Calculated properties

1. ordered Hf0.5Zr0.5O2 (#7), Ga–Sr complex (Ga_Hf–Sr_Hf), chemically ordered alloy: HSE06 (remark: the host may rearrange around Ga_Hf–Sr_Hf(0)) association energy ((Ga_Hf–Sr_Hf) (q = 0) formed from Ga_Hf (q = 0) + Sr_Hf (q = 0), energy cost of separating the pair) 1.19 eV